Computed values

r2SCAN gives AlCuLa2S5 (space group Cmc21) (at T = 600 K) a frequency below which phonons contribute 50% of κL in 100 nm grains of 60 cm⁻¹ and a frequency below which phonons contribute 90% of κL in 100 nm grains of 179 cm⁻¹.